Computed values

formula & theory & remark & ΔE$_f$^RPA [eV/atom] \\
\hline
B32 LiIn & the RPA on formation and cohesion (on PBEsol's orbitals) & from fcc In & -0.29 \\